First-principles data

* Rh2CoRuAl4 (space group R-3m): PBEsol lowest q = 0 optical phonon frequency ν_opt (minus sign if imaginary) 149.8 cm⁻¹
* B3As2Sb (space group P-4m2): HSE06 lowest q = 0 optical phonon frequency ν_opt (minus sign if imaginary) 97.19 cm⁻¹
* Na3LuI6 (space group R3): PET-MAD-S 1.6+D3(BJ) (machine-learned potential) lowest q = 0 optical phonon frequency ν_opt (minus sign if imaginary) 38.04 cm⁻¹
* Ga3Al2P2Sb3 (space group R3m): PBEsol lowest q = 0 optical phonon frequency ν_opt (minus sign if imaginary) 34.86 cm⁻¹
* L21 TiCu2Al, +3% uniaxial strain along [110]: HSE06 lowest q = 0 optical phonon frequency ν_opt (minus sign if imaginary) 135.3 cm⁻¹
* Sn6SiO8 (space group F-43m), at 7.5 GPa: HSE06 lowest q = 0 optical phonon frequency ν_opt (minus sign if imaginary) -88.34 cm⁻¹
* Sn3SiGe4 (space group Amm2), +1% biaxial strain in the (100) plane: GFN1-xTB (tight binding) lowest q = 0 optical phonon frequency ν_opt (minus sign if imaginary) 35.05 cm⁻¹
* Y2S3 (space group Fddd), on the lattice of Sc2S3: r2SCAN lowest q = 0 optical phonon frequency ν_opt (minus sign if imaginary) 51.29 cm⁻¹, average high-frequency dielectric constant 6.709, direction-averaged n(0) 2.590; vs measured: unstrained Y2S3 (P21/m): refractive index 2.61 (at 589 nm)
* Si3Ge7 (space group R3m), +1% biaxial strain in the (0001) plane: r2SCAN lowest q = 0 optical phonon frequency ν_opt (minus sign if imaginary) 52.19 cm⁻¹
* Ta4CoSi (space group I422), +1.6% uniaxial strain along [110]: HSE06 lowest q = 0 optical phonon frequency ν_opt (minus sign if imaginary) 83.95 cm⁻¹
* CuGa2PSe2 (space group I-4m2): SevenNet-0 (machine-learned potential) lowest q = 0 optical phonon frequency ν_opt (minus sign if imaginary) 58.97 cm⁻¹
* Be3Zn2SeTe4 (space group R3m): PBEsol lowest q = 0 optical phonon frequency ν_opt (minus sign if imaginary) 37.20 cm⁻¹